Computed values

r2SCAN+rVV10 gives Zn(OH)2 (space group Cmc21) a cell volume (Z = 4) of 161.8 Å³.

r2SCAN+rVV10 predicts that C₁₃H₉NO₂ (space group P2₁) has a cell volume V (50 atoms) of 469.0 Å³ and a volume per atom of 9.380 Å³.

r²SCAN predicts that CaLaSi₂ (space group Amm2) has a volume of the conventional unit cell of 197.8 Å³, a number of formula units Z of 2 and a volume per atom of 24.72 Å³.

PBEsol gives HfZr₂VN₂ (space group Amm2) a cell volume of 169.9 Å³ and a number of formula units Z of 2.

PBEsol predicts that TiRu₄NiAl₂ (space group R3̄m) has a unit-cell volume (hexagonal axes) of 314.1 Å³, a number of formula units Z of 3 and a volume per atom of 13.09 Å³.

PET-OMAD-S (machine-learned potential) gives Sr₂CaTe₃ (space group P3̄m1) a cell volume (6 atoms) of 205.9 Å³.

r²SCAN gives SrZnO2 (space group Pnma) a cell volume V of 220.0 Å³ and a number of atoms in the cell of 16.

rVV10 predicts that Al₃S₄ (space group C2/m) has a volume of the unit cell of 255.3 Å³ and a number of atoms in the cell of 14.

optB88-vdW gives TiSSe (space group P6₃mc) a unit cell volume of 126.8 Å³ and a number of formula units Z of 2.

PBEsol predicts that Ti₂MoAl (space group Fm3̄m) has a cell volume V (16 atoms) of 248.8 Å³.

r²SCAN predicts that AgPAsN (space group P1) has a volume of the unit cell (Z = 4) of 280.2 Å³ and a volume per atom of 17.51 Å³.

r²SCAN gives BaNi₂Rh (space group R3m) a cell volume V (hexagonal axes, Z = 3) of 251.5 Å³.

PBE gives Sr₂RuSnO₆ (space group P4/mmm) a unit cell volume (Z = 1) of 133.8 Å³ and a volume per atom of 13.38 Å³.

SevenNet-0+D3(BJ) (machine-learned potential) gives cubic perovskite potassium tantalum oxide a cell volume V of 64.44 Å³ and a number of atoms in the cell of 5.

r²SCAN gives La3Rh7Ge2 (space group R-3m) a unit cell volume (hexagonal axes) of 655.6 Å³, a number of atoms in the cell of 36 and a volume per atom of 18.21 Å³.

HSE06 gives Rb₂SrSn₂Se₄ (space group C2/m) a unit cell volume of 608.9 Å³ and a number of formula units Z of 2.

r²SCAN predicts that Al3RuO6 (space group C2) has a cell volume V of 360.0 Å³, a number of formula units Z of 4 and a volume per atom of 9.000 Å³.

PBEsol predicts that Pb2CdSnS4 (space group Cmmm) has a unit cell volume of 378.9 Å³ and a number of formula units Z of 2.

PET-OMat-S+D3(BJ) (machine-learned potential) predicts that Bi₃Te₂S (space group P3̄m1) has a volume of the unit cell of 377.5 Å³ and a number of formula units Z of 2.

r²SCAN gives Eu₂CoH₆Cl (space group R3̄m) a cell volume V (hexagonal axes, 30 atoms) of 385.8 Å³ and a volume per atom of 12.86 Å³.

r²SCAN predicts that TiNb₂RuN₄ (space group Pmm2) has a unit cell volume (Z = 1) of 86.71 Å³.

r2SCAN+D3(BJ) predicts that SnC (space group P3m1) has a unit-cell volume of 445.6 Å³, a number of atoms in the cell of 28 and a volume per atom of 15.91 Å³.

r²SCAN gives ZrRuSi (space group Ima2) a cell volume of 570.2 Å³ and a number of formula units Z of 12.

r²SCAN predicts that VCoNiZn (space group F4̄3m) has a unit-cell volume of 187.2 Å³ and a number of formula units Z of 4.

r²SCAN gives Fr2GeH6 (space group P63mc) a volume of the unit cell of 410.2 Å³, a number of formula units Z of 2 and a volume per atom of 22.79 Å³.

HSE06+D3(BJ) gives In₃Se₂S (space group P3m1) a unit-cell volume of 325.5 Å³ and a number of formula units Z of 2.

PBE predicts that rocksalt europium(II) oxide has a volume of the unit cell (Z = 4) of 129.8 Å³.

r²SCAN gives RbScF₄ (space group P4/mmm) a unit cell volume of 107.9 Å³ and a number of formula units Z of 1.

PBEsol predicts that MgCd₂Hg₂Te₅ (space group Imm2) has a unit-cell volume of 682.6 Å³ and a number of atoms in the cell of 20.

PBEsol gives Sb₃Ga₄P₆As (space group R3m) a unit cell volume (hexagonal axes) of 1024 Å³ and a number of formula units Z of 3.

PET-MAD-S 1.6 (machine-learned potential) gives Cd₂Zn₄S₂Te₃Se (space group Cm) a unit cell volume of 634.0 Å³, a number of formula units Z of 2 and a volume per atom of 26.41 Å³.

r²SCAN gives Rh₂PtIn (space group P4/mmm) a cell volume (4 atoms) of 61.79 Å³.